First-principles data

With r²SCAN, we obtain for CsLi<sub>2</sub>(OH)<sub>3</sub> [P2<sub>1</sub>/m, monoclinic] a low-frequency dielectric constant of 8.